Computed values

K4Ge4As2SbP (space group Cm); r2SCAN meta-GGA; mean distance from Ge to its 3 nearest neighbours 2.571 Å